Simulation summary

compound	space group	method	largest altermagnetic splitting [eV]	mean altermagnetic splitting [eV]	lead of the best altermagnetic order over the best other [meV per magnetic atom]
Co3NiF12	C2/c, no. 15	r2SCAN+U	0.18	0.020	10.6
α-manganese orthogermanate	-	DFT (r2SCAN)	0.13	0.016	2.3